DFT results

ReTc [P-6m2]
functional: r2SCAN
convex hull distance ΔE_hull: 2 meV atom⁻¹
cohesive energy: 6.90 eV/atom
D(EF): 0.81 per eV per atom
γ_bare: 3.80 mJ/(mol K²)
density ρ: 16.32 g/cm^3
SOC-corrected formation energy: 0.003 eV/atom

A15 Nb3Pb [Pm-3n]
functional: PBEsol+DMFT
electronic specific-heat coefficient γ: 21.916 mJ/(mol K²)

Ta2NbC2 [C2/c]
functional: PBEsol+DMFT
electronic specific-heat coefficient γ: 4.185 mJ/(mol K²)

tetragonal CaCoNiGe2 [I-4m2, #119], biaxially strained by -1% in the (001) plane
functional: PBEsol+DMFT
electronic specific-heat coefficient γ: 14.210 mJ/(mol K²)

hexagonal La2Zn6Ge3 [P-62m, #189]
functional: r2SCAN
S_vib at 50 K: 52 J/(mol K)
S_vib at 100 K: 158 J/(mol K)
S_vib at 200 K: 317 J/(mol K)
S_vib at 298 K: 420 J/(mol K)
S_vib at 600 K: 608 J/(mol K)
S_vib at 1000 K: 747 J/(mol K)

orthorhombic NiIrGe2 [Pmc21, #26]
functional: r2SCAN
convex hull distance ΔE_hull: 27 meV atom⁻¹
cohesive energy: 5.19 eV/atom
D(EF): 0.29 per eV per atom
γ_bare: 2.72 mJ/(mol K²)
density ρ: 11.36 g/cm^3
SOC-corrected formation energy: -0.299 eV/atom

trigonal EuMn2O8 [P-3m1, #164]
functional: r²SCAN+rVV10
convex hull distance ΔE_hull: 207 meV atom⁻¹
cohesive energy: 4.64 eV/atom
D(EF): 0.43 per eV per atom
γ_bare: 11.1 mJ/(mol K²)
density ρ: 4.19 g/cm^3

orthorhombic HfZr5N3 [Cmmm, #65]
functional: r2SCAN
convex hull distance ΔE_hull: 2 meV atom⁻¹
cohesive energy: 6.84 eV/atom
D(EF): 0.42 per eV per atom
γ_bare: 8.91 mJ/(mol K²)
density ρ: 7.80 g/cm^3
SOC-corrected formation energy: -1.375 eV/atom